Computed values

Pt8Ga (space group I4/mmm) by r²SCAN → Fermi-level density of states g(EF) in the presence of SOC 0.98 per eV per atom
orthorhombic Ba-Mg-In compound Ba6Mg2In(0 0 1) slab (space group Fmmm), d_slab = 9.1 Å by r²SCAN+SOC (remark: doubtful: it includes the strain energy of another functional's geometry) → specific surface energy 0.37 J/m²
Ti-Pd-In compound TiPdIn, film with its surfaces parallel to the (10-10) planes, ≈8-Å-thick layer by r²SCAN → workfunction 4.80 eV
cubic ordered Mg0.75Cd0.25S (space group P-43m), electrons as charge carriers by HSE06 with spin–orbit coupling → 900 K Seebeck coefficient when doped to 1e+18 carriers per cubic centimeter -461 uV/K, 900 K Seebeck coefficient when doped to 1e+19 carriers per cubic centimeter -267 uV/K, 900 K Seebeck coefficient when doped to 1e+20 carriers per cubic centimeter -104 uV/K
triclinic C14H22O8P2S2 (space group P-1) by r²SCAN+rVV10 → elastic constant C24 -0.5 GPa, elastic constant C25 2.2 GPa, elastic constant C26 0.5 GPa, elastic constant C34 4.8 GPa, elastic constant C35 -0.1 GPa, elastic constant C36 -1.9 GPa
NASICON-type MgTi4(PO4)6 by r²SCAN with spin–orbit coupling → r2SCAN band gap with spin-orbit coupling 3.02 eV
Mg5Pd6As (space group Cmmm) by r²SCAN → ωp 4.86 eV, Fermi-surface rms average of vF 6.19 ×10⁵ m/s, ρλ 13.9 ×10⁻¹⁶ Ω m², minimum plasma frequency 4.56 eV, maximum plasma energy ħω_p 5.03 eV, product of bulk resistivity and mean free path (ρ0λ) along the optimal axis 13.1 ×10⁻¹⁶ Ω m²
Bi2Al4O9 (space group Pbam), (010) surface, ending in Bi (out of BiAl) over 2 O, Al (out of BiAl), O, O, Al2O, O, O, BiAl, 2 O, 2 O, BiAl and O, from the bulk band edges by r²SCAN → E_vac − E_CBM 2.53 eV